Simulation summary

According to HSE06, Hf2CuAg (space group Cmm2, No. 35) has a unit cell volume of 147.0 Å³ and a number of atoms in the cell of 8.
According to r2SCAN+U, Ni2TiSiO6 (space group P21/c, No. 14) has a unit cell volume (Z = 4) of 414.4 Å³.
At the MS2 level, K2GaH5 (space group P4/mmm, No. 123) shows a unit cell volume of 122.8 Å³ and a number of atoms in the cell of 8.
At the HSE06 level, LiNd3CuHf(SO4)4(TeO3)4 (space group P1, No. 1) shows a unit-cell volume of 584.2 Å³ and a number of atoms in the cell of 42.
At the r2SCAN+U level, Zn2NiSbO6 (space group P21/m, No. 11) shows a unit cell volume (20 atoms) of 203.2 Å³.
According to SCAN, BiTeCl (space group P63mc) has a unit cell volume (6 atoms) of 203.0 Å³ and a volume per atom of 33.84 Å³.
At the HSE06 level, Sr3Zr2O7 (space group Cmc21) shows a volume of the unit cell (48 atoms) of 705.6 Å³.
At the PET-OMat-S (machine-learned potential) level, In3Ga2Al2As7 (space group R3m, No. 160) shows a unit cell volume (hexagonal axes, Z = 3) of 1099 Å³.
According to HSE06, LaBiV2O8 (space group I-4m2) has a unit-cell volume of 353.3 Å³ and a number of formula units Z of 2.
According to TM, Nb3Al (space group P4/mmm, No. 123) has a unit cell volume (Z = 1) of 69.06 Å³.
At the r2SCAN level, Mg2MnRuGe2 (space group P4/nmm, No. 129) shows a volume of the unit cell of 210.1 Å³ and a number of atoms in the cell of 12.
According to r2SCAN, Mo2WNi3P3 (space group Amm2) has a unit cell volume of 218.4 Å³, a number of formula units Z of 2 and a volume per atom of 12.14 Å³.
According to PBE, CsLuS2 (space group R-3m, No. 166) has a cell volume (hexagonal axes, 12 atoms) of 339.1 Å³.
At the r2SCAN level, Y2SbTe (space group R-3m, No. 166) shows a cell volume V (hexagonal axes, Z = 3) of 356.5 Å³ and a volume per atom of 29.71 Å³.
At the r2SCAN+rVV10 level, MnAl5 (space group P-62m, No. 189) shows a volume of the unit cell (Z = 1) of 83.94 Å³.
According to r2SCAN+rVV10, Na2OsF6 (space group P-31m, No. 162) has a unit cell volume of 116.9 Å³, a number of atoms in the cell of 9 and a volume per atom of 12.99 Å³.
According to r2SCAN, Cs2ThTeO6 (space group P-3m1, No. 164) has a unit cell volume of 239.1 Å³ and a number of formula units Z of 1.
At the PET-OMat-S (machine-learned potential) level, Pb2FeNbO6 (space group Fm-3m, No. 225) (remark: not the ground state) shows a unit cell volume (Z = 4) of 508.7 Å³.
At the HSE06 level, LuScN2 (space group P4/mmm) shows a cell volume of 49.68 Å³ and a number of formula units Z of 1.
According to vdW-DF-C09, K2ZnGeO4 (space group I-4) has a unit cell volume of 238.8 Å³, a number of atoms in the cell of 16 and a volume per atom of 14.93 Å³.
According to PBEsol, TaWCN (space group P-6m2, No. 187) has a volume of the conventional unit cell (8 atoms) of 84.24 Å³ and a volume per atom of 10.53 Å³.
According to PBEsol, MoAl3 (space group P4/mmm, No. 123) has a cell volume (4 atoms) of 62.06 Å³.
According to PBE+D3(BJ), YTaCl8 (space group P2, No. 3) has a volume of the conventional unit cell of 279.3 Å³ and a number of formula units Z of 1.
According to r2SCAN, Re4Fe2PtNi3 (space group P4mm) has a unit-cell volume of 128.5 Å³, a number of formula units Z of 1 and a volume per atom of 12.85 Å³.
According to CHGNet 0.3.0 (machine-learned potential), Ca3W2O7 (space group I4/mmm) has a unit cell volume (Z = 2) of 331.5 Å³.
According to r2SCAN, ordered Mg0.5Cd0.5Ag (space group Fm-3m, No. 225) has a unit cell volume of 292.8 Å³ and a number of atoms in the cell of 16.
At the HSE06 level, BeSiAs2 (space group Pmn21, No. 31) shows a cell volume V (8 atoms) of 151.0 Å³ and a volume per atom of 18.88 Å³.
At the r2SCAN+D3(BJ) level, BaScAgSe3 (space group Cmcm, No. 63) shows a volume of the unit cell of 600.7 Å³ and a number of formula units Z of 4.
According to PBE, HfTi3O8 (space group P3m1, No. 156) has a volume of the unit cell of 311.6 Å³ and a number of formula units Z of 1.
According to PBE+U, K2Mn8O17 (space group C2/m) has a unit cell volume (54 atoms) of 693.9 Å³.
At the GFN1-xTB (tight binding) level, Nb2Se3 (space group P21/m, No. 11) shows a unit cell volume (10 atoms) of 181.3 Å³.
At the r2SCAN level, Ag3Al3(PO4)4 (space group P-1) shows a volume of the unit cell (78 atoms) of 882.2 Å³ and a volume per atom of 11.31 Å³.